{"compound": "zirconium aluminum oxide glass (Al/(Zr+Al) = 0.23)", "method": "r2SCAN+rVV10", "remark": "a learned potential made the glass", "optical dielectric constant": 4.30, "ε_s": 19.8}
{"compound": "amorphous Hf47Si31Zr22 oxide", "method": "r2SCAN+rVV10", "remark": "a learned potential made the glass", "optical dielectric constant": 3.71, "ε_s": 13.9}
{"compound": "amorphous Si71P18Y11 oxide", "method": "r2SCAN+rVV10", "remark": "a learned potential made the glass", "optical dielectric constant": 2.34, "ε_s": 5.05}
{"compound": "Si-B-O-N glass (cation ratio Si:B = 95:5, N/(N+O) = 0.2)", "method": "r2SCAN+rVV10", "remark": "a learned potential made the glass; the cells have voids", "optical dielectric constant": 2.39, "ε_s": 4.33}
{"compound": "TaSiTiGaOx glass (Ta:Si:Ti:Ga = 68:13:13:6)", "method": "r2SCAN+rVV10", "remark": "a learned potential made the glass", "optical dielectric constant": 3.93, "ε_s": 16.4}
{"compound": "amorphous Si73B27 oxide", "method": "r2SCAN+rVV10", "remark": "a learned potential made the glass; the cells have voids", "optical dielectric constant": 2.10, "ε_s": 3.55}
{"compound": "SiBSrOx glass (Si:B:Sr = 56:24:20)", "method": "r2SCAN+rVV10", "remark": "a learned potential made the glass", "optical dielectric constant": 2.37, "ε_s": 5.99}
{"compound": "Ga-Zn-In-O glass (cation ratio Ga:Zn:In = 39:39:22)", "method": "r2SCAN+rVV10", "remark": "a learned potential made the glass", "optical dielectric constant": 3.95, "ε_s": 14.1}
{"compound": "BSiOx glass (B:Si = 55:45)", "method": "r2SCAN+rVV10", "remark": "a learned potential made the glass; the cells have voids", "optical dielectric constant": 2.10, "ε_s": 3.50}
{"compound": "ZrTaSiOx glass (Zr:Ta:Si = 58:30:12)", "method": "r2SCAN+rVV10", "remark": "a learned potential made the glass", "optical dielectric constant": 4.37, "ε_s": 21.8}
{"compound": "Hf-Si-Zr-O-N glass (cation ratio Hf:Si:Zr = 47:31:22, N/(N+O) = 0.33)", "method": "r2SCAN+rVV10", "remark": "a learned potential made the glass", "optical dielectric constant": 4.73, "ε_s": 18.3}
{"compound": "amorphous Si75Zr25 oxynitride with 62% N", "method": "r2SCAN+rVV10", "remark": "a learned potential made the glass", "optical dielectric constant": 4.20, "ε_s": 10.8}
{"compound": "amorphous As23Sb23Se54", "method": "r2SCAN+rVV10", "remark": "a learned potential made the glass", "optical dielectric constant": 10.9, "ε_s": 21.5}
{"compound": "Zn-In-Sn-O glass (cation ratio Zn:In:Sn = 64:18:18)", "method": "r2SCAN+rVV10", "remark": "a learned potential made the glass", "optical dielectric constant": 4.40, "ε_s": 15.3}
{"compound": "Si-Al-O-N glass (cation ratio Si:Al = 79:21, N/(N+O) = 0.7)", "method": "r2SCAN+rVV10", "remark": "a learned potential made the glass", "optical dielectric constant": 3.58, "ε_s": 7.70}
{"compound": "InHfZrOx glass (In:Hf:Zr = 65:24:11)", "method": "r2SCAN+rVV10", "remark": "a learned potential made the glass", "optical dielectric constant": 4.43, "ε_s": 18.5}
{"compound": "HfNbYOx glass (Hf:Nb:Y = 51:31:18)", "method": "r2SCAN+rVV10", "remark": "a learned potential made the glass", "optical dielectric constant": 4.45, "ε_s": 20.7}
{"compound": "As–Te–Se glass (5 at.% As, 9 at.% Te and 86 at.% Se)", "method": "r2SCAN+rVV10", "remark": "a learned potential made the glass", "optical dielectric constant": 8.55, "ε_s": 11.8}
{"compound": "Si-Al-B-Zr-O-N glass (cation ratio Si:Al:B:Zr = 53:24:18:5, N/(N+O) = 0.22)", "method": "r2SCAN+rVV10", "remark": "a learned potential made the glass", "optical dielectric constant": 2.71, "ε_s": 6.04}
{"compound": "Hf-Al-O-N glass (cation ratio Hf:Al = 90:10, N/(N+O) = 0.45)", "method": "r2SCAN+rVV10", "remark": "a learned potential made the glass", "optical dielectric constant": 5.66, "ε_s": 23.8}
{"compound": "Ge–Sb–Se glass (17 at.% Ge, 34 at.% Sb and 49 at.% Se)", "method": "r2SCAN+rVV10", "remark": "a learned potential made the glass", "optical dielectric constant": 13.0, "ε_s": 26.0}
{"compound": "amorphous Al87Mg13 oxide", "method": "r2SCAN+rVV10", "remark": "a learned potential made the glass", "optical dielectric constant": 2.78, "ε_s": 8.48}
{"compound": "tantalum hafnium titanium oxide glass (Hf/(Ta+Hf+Ti) = 0.11, Ti/(Ta+Hf+Ti) = 0.06)", "method": "r2SCAN+rVV10", "remark": "a learned potential made the glass", "optical dielectric constant": 4.27, "ε_s": 19.3}
{"compound": "amorphous Mg35Si30B27Al8 oxynitride with 20% N", "method": "r2SCAN+rVV10", "remark": "a learned potential made the glass", "optical dielectric constant": 2.70, "ε_s": 6.77}
{"compound": "amorphous Ta50Ba30Al20 oxide", "method": "r2SCAN+rVV10", "remark": "a learned potential made the glass", "optical dielectric constant": 3.48, "ε_s": 13.3}